Simulation summary

At the r2SCAN+U level, tetragonal CoSb2O4 (No. 135) shows a density ρ of 5.60 g cm⁻³ and a ΔE vs. competing phases of -26 meV per atom.

At the DFT-r2SCAN level, Ti3VSn2 (P-6m2) shows a density ρ of 6.59 g cm⁻³, a cohesive energy of 4.51 eV/atom and a DOS at the Fermi level of 0.43 per eV per atom.

According to rev-vdW-DF2, a nanosheet of rhombohedral GeCrTe3 (No. 148) (1-layer) has a cleaving energy of 0.3 J m-2.

At the SCAN level, monoclinic Hg3BiSbS2Cl8 (No. 8) shows a hole effective mass mh* harmonically averaged over directions of 2.903 m_e.